{"formula": "Al2IrO6", "sg": "P42/mnm, tetragonal", "xc": "r²SCAN", "remark": "the crystal is unstable", "O2 release energy [eV per molecule]": -1.44}